crystal  symmetry  system  functional  result
GaAu  P4/nmm  -  r²SCAN  c-axis resistivity scaling figure of merit (ρ0λ) 11.89 10⁻¹⁶ Ω m²
hcp zinc  -  -  GGA-PBEsol  c-axis resistivity scaling figure of merit (ρ0λ) 8.278 10⁻¹⁶ Ω m²
yttrium dicarbide  P6/mmm  same cell size and shape as YB₂  GGA-PBEsol  c-axis resistivity scaling figure of merit (ρ0λ) 12.32 10⁻¹⁶ Ω m²
ordered RuGe₀.₅Si₀.₅  P4/mmm  -  GGA-PBEsol  c-axis resistivity scaling figure of merit (ρ0λ) 17.89 10⁻¹⁶ Ω m²; Fermi-surface average of vF 8.951 10⁵ m/s
Al1 Mo3 Ru2  P4/mmm  -  r²SCAN  c-axis resistivity scaling figure of merit (ρ0λ) 22.73 10⁻¹⁶ Ω m²
Ta2VN3  P-6  -  r²SCAN  c-axis resistivity scaling figure of merit (ρ0λ) 35.83 10⁻¹⁶ Ω m²; Poisson's ratio (Hill) 0.248; longitudinal acoustic velocity (polycrystalline average) 6.759 km s⁻¹; shear sound speed (polycrystalline) 3.910 km s⁻¹; elastic-constant Debye temperature TD 587.1 K
hcp Mg  P63/mmc  -  r²SCAN  c-axis resistivity scaling figure of merit (ρ0λ) 9.819 10⁻¹⁶ Ω m²
rutile ruthenium dioxide  -  at 6 GPa  r²SCAN  c-axis resistivity scaling figure of merit (ρ0λ) 14.81 10⁻¹⁶ Ω m²
kotulskite (PdTe)  P63/mmc  -  GGA-PBEsol  c-axis resistivity scaling figure of merit (ρ0λ) 6.850 10⁻¹⁶ Ω m²
Ir1 La1 Si3  I4mm  (001) plane strained biaxially by +1%  GGA-PBEsol  c-axis resistivity scaling figure of merit (ρ0λ) 17.65 10⁻¹⁶ Ω m²; elastic strain energy 2.533 meV/atom; direction-averaged in-plane stress σip (positive for tension) 2.231 GPa
Al3 Cu2  R3̄m  -  GGA-PBEsol  c-axis resistivity scaling figure of merit (ρ0λ) 13.26 10⁻¹⁶ Ω m²
Cu2 Ta1 Ti1  P6̄m2  -  GGA-PBEsol  c-axis resistivity scaling figure of merit (ρ0λ) 8.994 10⁻¹⁶ Ω m²